{"compound": "AlB2-type scandium diboride", "space_group": "P6/mmm", "method": "OFR2", "unit cell volume (3 atoms) [Å³]": 30.10}
{"compound": "high quartz (silicon dioxide)", "method": "AM05", "unit-cell volume (Z = 3) [Å³]": 125.2, "volume per atom [Å³]": 13.91}
{"compound": "YPdAs", "space_group": "P6_3mc", "method": "mBEEF", "cell volume V (6 atoms) [Å³]": 119.5, "volume per atom [Å³]": 19.92}
{"compound": "TiCu2", "space_group": "P6/mmm", "method": "optB88-vdW", "volume of the unit cell (3 atoms) [Å³]": 39.92}
{"compound": "Ca12Ti11H2O33", "space_group": "P1", "method": "r2SCAN+U", "unit cell volume [Å³]": 678.0, "number of formula units Z": 1, "volume per atom [Å³]": 11.69}
{"compound": "CuMg2O2F", "space_group": "R-3m", "method": "r2SCAN", "conventional cell volume (hexagonal axes, 18 atoms) [Å³]": 209.2}
{"compound": "copper titanate", "space_group": "Cm", "method": "r2SCAN+U", "unit cell volume (Z = 8) [Å³]": 405.2}
{"compound": "Sc3Pb", "space_group": "P6_3/mmc", "method": "PET-OMat-S (machine-learned potential)", "cell volume V (Z = 2) [Å³]": 190.2, "volume per atom [Å³]": 23.77}
{"compound": "In5B2PSb6", "space_group": "R3m", "method": "r2SCAN", "unit cell volume (hexagonal axes, 42 atoms) [Å³]": 1211}
{"compound": "Ti3Mo2Si3", "space_group": "Amm2", "method": "r2SCAN", "cell volume [Å³]": 471.7, "number of atoms in the cell": 32, "volume per atom [Å³]": 14.74}
{"compound": "ZrRh2Au", "space_group": "P4/mmm", "method": "r2SCAN", "unit-cell volume [Å³]": 63.92, "number of formula units Z": 1}
{"compound": "zinc-blende cadmium(II) oxide", "method": "MACE-MPA-0 (machine-learned potential)", "unit cell volume (8 atoms) [Å³]": 136.6}
{"compound": "sodium iodate", "space_group": "R3m", "method": "SevenNet-0+D3(BJ) (machine-learned potential)", "cell volume V (hexagonal axes, 15 atoms) [Å³]": 252.9}
{"compound": "K3Na3CoO4", "space_group": "P6_3mc", "method": "PBE+U", "cell volume [Å³]": 370.5, "number of formula units Z": 2}
{"compound": "CoFe2O4", "space_group": "Fd-3m", "method": "LAK", "remark": "doubtful: the cell isn't fully relaxed", "conventional cell volume (Z = 8) [Å³]": 617.6, "volume per atom [Å³]": 11.03}
{"compound": "MnCo2Ni", "space_group": "P4/mmm", "method": "optB88-vdW", "conventional cell volume (4 atoms) [Å³]": 43.13, "volume per atom [Å³]": 10.78}
{"compound": "MgHgTe2", "space_group": "Pmn21", "method": "r2SCAN+SOC", "unit-cell volume [Å³]": 275.5, "number of formula units Z": 2, "volume per atom [Å³]": 34.43}
{"compound": "CeN", "space_group": "Fm-3m", "method": "revTPSS", "unit cell volume (Z = 4) [Å³]": 127.0}
{"compound": "Sr3Cr2O8", "space_group": "C2/c", "method": "r2SCAN+U", "unit cell volume [Å³]": 722.3, "number of formula units Z": 4}
{"compound": "germanium(IV) sulfide", "space_group": "P2_1/c", "method": "MACE-MPA-0+D3(BJ) (machine-learned potential)", "remark": "doubtful: it relaxed to a cell whose proportions differ from the given one's by over 8%", "cell volume (Z = 4) [Å³]": 292.0, "volume per atom [Å³]": 24.33}
{"compound": "half-Heusler CoMnTe", "method": "r2SCAN", "unit cell volume [Å³]": 199.7, "number of formula units Z": 4}
{"compound": "MgSc3Ni2", "space_group": "P4/mmm", "method": "PET-OMat-S (machine-learned potential)", "cell volume (Z = 1) [Å³]": 111.0, "volume per atom [Å³]": 18.50}
{"compound": "Sr2AuAs", "space_group": "Fm-3m", "method": "WC", "cell volume V [Å³]": 423.5, "number of atoms in the cell": 16, "volume per atom [Å³]": 26.47}
{"compound": "Ni2PbO4", "space_group": "Fd-3m", "method": "r2SCAN+rVV10", "unit cell volume (Z = 8) [Å³]": 647.3, "volume per atom [Å³]": 11.56}